DFT results

formula, space group, functional, remark, result
MgGaAlSe4, "I-4, no. 82", r²SCAN+rVV10 and r²SCAN, signs depend on the cell's orientation, piezoelectric stress coefficient (e14) 0.15 C/m²; piezoelectric stress coefficient (e15) -0.03 C/m²; piezoelectric stress coefficient (e31) -0.03 C/m²; piezoelectric stress coefficient (e36) 0.21 C/m²
Cu2Mg(PO4)2, "P1, no. 1", r²SCAN and HSE06, signs depend on the cell's orientation, piezoelectric stress coefficient (e31) -0.12 C/m²; piezoelectric stress coefficient (e32) -0.15 C/m²; piezoelectric stress coefficient (e33) 0.03 C/m²; piezoelectric stress coefficient (e34) 0.05 C/m²; piezoelectric stress coefficient (e35) 0.09 C/m²; piezoelectric stress coefficient (e36) 0.01 C/m²
Ag3TaSe3S, "R3m, no. 160", r²SCAN+rVV10 and r²SCAN, signs depend on the cell's orientation, piezoelectric stress coefficient (e15) 0.03 C/m²; piezoelectric stress coefficient (e22) 0.04 C/m²; piezoelectric stress coefficient (e31) 0.03 C/m²; piezoelectric stress coefficient (e33) -0.07 C/m²
SrLaFeO4, I4mm, r²SCAN+U and HSE06, signs depend on the cell's orientation, piezoelectric stress coefficient (e15) 0.61 C/m²; piezoelectric stress coefficient (e31) 0.66 C/m²; piezoelectric stress coefficient (e33) -1.46 C/m²